{"compound": "FeNbTe3", "space_group": "P21/m", "system": "start: HSE06", "method": "spin-polarised G₀W₀@HSE06 (with r2SCAN+U's spin-orbit coupling added)", "splitting between majority- and minority-spin CBMs (HSE06-based G0W0, SOC included) [eV]": 0.00, "E(lowest empty d) − E_CBM (G₀W₀/HSE06 + SOC) [eV]": 0.00}